Computed values

crystal & space group & functional & result \\
\hline
Ru3Al5 & Cmm2 & r2SCAN & D_calc 6.532 g/cm3; mean NN distance 2.526 Å; unit-cell edge length a 6.219 Å; unit-cell edge length b 6.220 Å; lattice constant c 5.759 Å; average Ru-site bond length (12 nearest neighbors) 2.752 Å \\
Ba₃In₂SnBi₆ & P-3m1, #164 & r²SCAN+rVV10 & Vzz(Bi) 69.0 ×10²¹ V/m²; Bi-site field-gradient asymmetry parameter 0.40; modulus of the bismuth nuclear quadrupole coupling e²Qq/h 704 MHz; Bi NQR frequency ν_NQR (highest line) 116 MHz \\
SrLaN & P4/nmm & SG4 & E_form -0.73 eV atom⁻¹ \\
La6FeAl2 & P-62m & r2SCAN & La–Fe nearest-neighbor distance 3.01 Å; La–Al nearest-neighbor distance 3.25 Å \\
full-Heusler Co₂FeGa & - & rev-vdW-DF2 & Co spin moment 1.21 Bohr magnetons; Fe spin moment 2.76 Bohr magnetons \\
LaMg₂Ru & Pnma, #62 & r2SCAN & Vzz(La) 19.6 ×10²¹ V/m²; La-site field-gradient asymmetry parameter 0.62; modulus of the lanthanum nuclear quadrupole coupling e²Qq/h 97.8 MHz; La NQR frequency ν_NQR (highest line) 20.1 MHz; Vzz(Mg) 2.20 ×10²¹ V/m²; Mg-site field-gradient asymmetry parameter 0.71 \\
Fm-3m RbI(100) on R-3m RbTmO2(10-14), fit 2 & - & r²SCAN+rVV10 & work of interfacial separation 0.257 J/m^2; minimum distance across the interface d_min 2.90 Å; interface dipole potential step ΔV 0.495 eV \\
β-sodium titanium pyrophosphate & - & r²SCAN+U & Vzz(Na) -0.95 ×10²¹ V/m²; Na-site field-gradient asymmetry parameter 0.23; modulus of the sodium nuclear quadrupole coupling e²Qq/h 2.39 MHz; Na NQR frequency ν_NQR (highest line) 1.21 MHz; Vzz(Ti) 8.40 ×10²¹ V/m²; Ti-site field-gradient asymmetry parameter 0.80 \\